First-principles data

HgF (I4/mmm)
functional: HSE06
computed smallest valence-to-conduction band separation at the same k-point: 3.64 eV
computed E_gap with SO coupling: 2.00 eV
computed minimum vertical band gap in the presence of SOC: 3.69 eV